{"compound": "titanium cobalt antimonide (100) covered by NbRh3 (100)", "method": "r2SCAN+rVV10", "remark": "this method failed a lab check: work of separation", "ideal work of separation [J/m²]": 3.97}
{"compound": "MnPd14Au", "space_group": "P4/mmm, no. 123", "system": "Cu on the Pd site (site 3 of 5), 1 in every 28 substituted", "method": "PBEsol", "remark": "doubtful", "net magnetic moment of the simulation cell (spin only) [Bohr magnetons]": 9.817}
{"compound": "Ba2CrTe3", "space_group": "Pnma, no. 62", "method": "r2SCAN+rVV10", "calculated band gap Eg of the nonmetallic spin channel [eV]": 2.20}
{"compound": "YCu2As2O4Te2", "space_group": "C2/m", "method": "r2SCAN", "remark": "metallic, and in good metals electrons carry most of the heat", "bulk-to-shear modulus ratio": 1.61, "longitudinal sound velocity [km s⁻¹]": 3.82, "shear-wave speed cs [km s⁻¹]": 2.22, "average sound velocity [km s⁻¹]": 2.47, "Debye temp. [K]": 281, "amorphous limit of the lattice thermal conductivity [W m-1 K-1]": 0.67}